Calculated properties

TaFePb₂O₆ (space group Fm-3m)
functional: MACE-MPA-0 (machine-learned potential)
remark: not the ground state
unit cell volume (40 atoms): 532.4 Å³

Lu6As2PSb3 (space group C2/m)
functional: HSE12
unit cell volume (Z = 2): 607.2 Å³
volume per atom: 25.30 Å³

Ca₃SrPo₄ (space group Pm-3m)
functional: hybrid DFT (HSE06)
unit cell volume: 291.5 Å³
number of formula units Z: 1
volume per atom: 36.44 Å³

Ag₃Na₃Sb₂ (space group R-3m)
functional: r2SCAN+rVV10
unit cell volume (hexagonal axes, Z = 3): 607.0 Å³

Ba₅K₂S₂ (space group P-3m1)
functional: r2SCAN+rVV10
unit cell volume (9 atoms): 476.3 Å³

B₂S₂O₉ (space group C2)
functional: DFT (r2SCAN)
unit cell volume: 288.3 Å³
number of formula units Z: 2
volume per atom: 11.09 Å³

Ti₂S₂SeTe (space group Pm)
functional: r2SCAN+rVV10
unit cell volume: 134.8 Å³
number of atoms in the cell: 6
volume per atom: 22.47 Å³

SiPb (space group Fm-3m)
functional: DFT (r2SCAN)
unit cell volume (Z = 4): 196.6 Å³

Ag3NbSe3Te (space group R3m)
functional: DFT (r2SCAN)
unit cell volume (hexagonal axes): 730.0 Å³
number of atoms in the cell: 24

Ga₂PtLa (space group Cmcm)
functional: DFT (PBEsol)
unit cell volume (Z = 4): 331.9 Å³
volume per atom: 20.74 Å³

Sr2Ca2Au (space group C2/m)
functional: DFT (r2SCAN)
unit cell volume (20 atoms): 827.0 Å³

HgTl₂S₂ (space group P-1)
functional: DFT (r2SCAN)
unit cell volume (Z = 2): 291.7 Å³

Ga₄N₃As (space group Cm)
functional: r2SCAN+SOC
unit cell volume (Z = 2): 221.7 Å³

RbKHgO2 (space group I4mm)
functional: DFT (r2SCAN)
unit cell volume (Z = 2): 230.4 Å³
volume per atom: 23.04 Å³

Cr₃As₂O₈ (space group P-1)
functional: MACE-MPA-0 (machine-learned potential)
remark: not the ground state
unit cell volume (Z = 1): 178.9 Å³
volume per atom: 13.76 Å³

Cu₂YLiP₂ (space group P-3m1)
functional: r2SCAN+rVV10
unit cell volume: 88.84 Å³
number of formula units Z: 1
volume per atom: 14.81 Å³